DFT results

- ZnAu$_{3}$Ba$_{2}$Ge$_{4}$ (#115): r2SCAN heat of formation -0.51 eV per atom
- AgIrS2 (R3m), on the lattice of KIrS2: r2SCAN lowest zone-center optical phonon frequency (negative if imaginary) -36.41 cm^-1
- TaTiScO$_{6}$ (#102): r2SCAN linear pressure coefficient of E$_{g}$ 15.4 meV/GPa, calculated volume deformation potential of the band gap a$_{V}$ -3.38 eV, calculated derivative of the smallest direct gap with respect to ln V -4.08 eV, bulk modulus B 219 GPa
- tetragonal SrMoO$_{4}$(001)/cubic Si(100) junction: r²SCAN+rVV10 ideal work of separation 1.15 J m-2, shortest interatomic distance across the interface 1.65 Å, interfacial dipole -0.67 eV
- CdC2O4·3H2O (P-1), electrons: r²SCAN with spin–orbit coupling (remark: The electrons are so heavy that they may hop rather than move in bands, which the calculation assumes) peak τ-scaled power factor σS²/τ at 300 K 7.5 ×10¹⁰ W/(m K² s), peak τ-scaled power factor σS²/τ at 600 K 8.0 ×10¹⁰ W/(m K² s), peak τ-scaled power factor σS²/τ at 900 K 7.9 ×10¹⁰ W/(m K² s)
- hexagonal YPO4 (P6222): r2SCAN m$_{e}$* (∥ ab) 0.85 m_e, electron effective mass m$_{e}$* along the c direction 0.65 m_e
- La2ZnPtO6 (R-3): r²SCAN shifted to the HSE06 gap ordinary refractive index at 589 nm 2.41, n$_{c}$(589 nm) 2.32
- Pt$_{8}$NiCa$_{3}$ (#166): r2SCAN plasma frequency ω$_{p}$ 3.60 eV, root-mean-square Fermi velocity 3.94 ×10⁵ m/s, product of electrical resistivity ρ and carrier mean free path λ 16.8 ×10⁻¹⁶ Ω m², minimum plasma energy ħω_p 2.30 eV, ω$_{p}$,max 4.10 eV, resistivity scaling figure of merit ρλ for the best axis 13.4 ×10⁻¹⁶ Ω m²
- BeSrAsH (#156): r²SCAN shifted to the HSE06 gap n$_{∞}$ 2.74, high-frequency dielectric constant 7.53, refractive index n (λ = 589 nm) 3.01, Δn (long-wavelength limit) 0.164, 589 nm birefringence 0.188, direct absorption edge (α = 1 μm⁻¹) 3.05 eV
- Al$_{7}$Co (#10), substitutional Cu impurity at the Al site (Cu$_{Al}$) (site 2 of 5), 1/28 substitution: r2SCAN lattice parameter a 4.672 Å, unit-cell parameter b 2.813 Å, c-axis lattice parameter 8.962 Å, average distance from the impurity site to the 12 nearest atoms 2.772 Å, relative change in mean atomic volume -1.017 %
- AlRu$_{4}$Mn$_{3}$ (#47): r2SCAN fractional change in magnetic moment per fractional change in volume 0.91, bulk modulus B 211 GPa
- MgCaRb$_{2}$Sb$_{2}$ (#115): r²SCAN with spin–orbit coupling spin-splitting energy ΔE (VB) 0.00 meV, spin-orbit-induced spin splitting in the conduction band 0.00 meV, spin-splitting strength α in the conduction band 0.08 eV Å